Simulation summary

PuBr₂F₄ in P1̄ by r2SCAN+rVV10 -> sizes of spin moments (with spin-orbit coupling, Pu) 3.52 μB, net spin moment (with spin-orbit coupling) 3.87 μB per formula unit
Cs₂NpV₃F₁₂ in C2/m by r2SCAN+U -> sizes of spin moments (with spin-orbit coupling, Np) 3.33 μB, sizes of spin moments (with spin-orbit coupling, V) 2.02 μB, net spin moment (with spin-orbit coupling) 11.88 μB per formula unit
Fr₂GdAgCl₆ in Fm3̄m by r2SCAN+rVV10 -> sizes of spin moments (with spin-orbit coupling, Gd) 6.91 μB, net spin moment (with spin-orbit coupling) 6.97 μB per formula unit
CsBaPuBr₆ in P3̄1c by r2SCAN+U -> sizes of spin moments (with spin-orbit coupling, Pu) 4.65 μB, net spin moment (with spin-orbit coupling) 4.86 μB per formula unit
GaCrWO₆ in P4₂nm by r2SCAN+U -> sizes of spin moments (with spin-orbit coupling, Cr) 2.41 μB
LiGaPaCl₆ in P3̄1c by r2SCAN+rVV10 -> sizes of spin moments (with spin-orbit coupling, Pa) 0.86 μB, net spin moment (with spin-orbit coupling) 0.93 μB per formula unit
PbCd2Ni2O6 in C2/m by r2SCAN+U -> sizes of spin moments (with spin-orbit coupling, Ni) 1.68 μB
U₂IrC₂ in I4/mmm by r2SCAN meta-GGA -> sizes of spin moments (with spin-orbit coupling, U) 1.01 μB, sizes of spin moments (with spin-orbit coupling, Ir) 0.18 μB, net spin moment (with spin-orbit coupling) 2.41 μB per formula unit
CeIrH₃ in Cmcm by r2SCAN meta-GGA -> sizes of spin moments (with spin-orbit coupling, Ce) 0.85 μB, net spin moment (with spin-orbit coupling) 1.03 μB per formula unit
CsLiNpO₃ in Cmcm by r2SCAN meta-GGA -> sizes of spin moments (with spin-orbit coupling, Np) 2.49 μB, net spin moment (with spin-orbit coupling) 2.87 μB per formula unit
Tl2Au2PuSe4 in C2/m by r2SCAN+rVV10 -> sizes of spin moments (with spin-orbit coupling, Pu) 4.10 μB
NiRuTeO₆ in P3̄1c by r2SCAN+U -> sizes of spin moments (with spin-orbit coupling, Ni) 1.72 μB, sizes of spin moments (with spin-orbit coupling, Ru) 1.11 μB